formula; symmetry; functional; wavelength of the reflectance dip [nm]; reflectivity at the dip [%]
SmGa6; P4/nbm, #125; r2SCAN meta-GGA; 500; 61